DFT results

r2SCAN+U predicts that KVMoF$_6$ [Cm, #8] has a largest atomic moment of 2.26 μB, a magnetisation of 0.00 T and a lead of parallel spins over the best other order of -57 meV per magnetic atom.